Calculated properties

When tetragonal SnAuSrLiP in #129 is calculated with r2SCAN, the magnetic moment is 0.00 μB/formula unit.
When orthorhombic niobium nickel germanide NbNiGe in #62 is calculated with r2SCAN, the total magnetic moment is 0.00 μB/formula unit.
We ran r2SCAN on orthorhombic intermetallic Mn2Ni3Ga in #71 and found that its net moment per formula unit is 9.61 μB.
When Sr3Nb2O7 in I4/mmm is calculated with r2SCAN, the total spin moment is 0.00 μB/formula unit.
When NiV4S8 in P63/mmc is calculated with r2SCAN, the magnetic moment is 0.00 μB per formula unit.
We ran r2SCAN on tetragonal intermetallic VRh4Zn2In in #123 and found that its net moment is 0.00 μB/formula unit.
When half-Heusler MgNaP in #216 is calculated with HSEsol, the net moment is 0.00 μB/formula unit.
When tetragonal intermetallic Fe5Co4Ni in #83 is calculated with TM (remark: another spin order may be lower), the magnetic moment is 21.61 μB per formula unit.
When orthorhombic intermetallic Sc3Ru4Al in #47 is calculated with r2SCAN, the magnetic moment is 0.00 μB/formula unit.
When L21 AlZrCu2 is calculated with r2SCAN, the total spin moment is 0.00 μB per formula unit.
When orthorhombic scandium ruthenium osmium phosphide Sc3RuOs2P3 in #38 is calculated with r2SCAN, the net moment per formula unit is 0.00 μB.
We ran PBEsol on tetragonal Mn2GeSn in #123 (remark: not the ground state) and found that its total magnetic moment is 3.34 μB/formula unit.
We ran HLE17 on cubic intermetallic VIrAl2 in #225 and found that its net magnetic moment is 3.08 μB/formula unit.
We ran r2SCAN on trigonal Fe2Na2B2O7 in #163 and found that its net magnetic moment is 0.00 μB/formula unit.
When hexagonal cerium iron silicide CeFe3Si2 in #191 is calculated with r2SCAN, the total spin moment is 0.00 μB/formula unit.
We ran PBE on orthorhombic EuIBr in #62 and found that its total magnetic moment is 7.00 μB per formula unit.
When Cs2TiS4 in C2/c is calculated with r²SCAN+rVV10, the total magnetic moment per formula unit is 0.00 μB.
When rodolicoite (FePO4) is calculated with r2SCAN, the magnetic moment is 0.00 μB/formula unit.
When Ba2AlMoO6 in I4/mmm is calculated with r²SCAN+U, the net moment is 0.00 μB/formula unit.
We ran r2SCAN on Rb2Mo3O9(SeO3) in R3m and found that its magnetic moment is 0.00 μB per formula unit.
When CoPdNi in P-3m1 is calculated with PBEsol (remark: another spin order may be lower), the total magnetic moment is 2.68 μB/formula unit.
We ran revTPSS on trigonal MoTiS3Te in #156 and found that its total magnetic moment is 0.06 μB per formula unit.
We ran PBEsol on rhombohedral barium copper silicide BaCu2Si in #166 and found that its net moment is 0.00 μB/formula unit.
When hexagonal hafnium aluminum carbide Hf4AlC3 in #194 is calculated with r2SCAN, the total magnetic moment is 0.00 μB/formula unit.